Computed values

[RPA@r2SCAN] fluorite-type dibismuth tetroxide: energy relative to the rutile phase = 69.71 meV per atom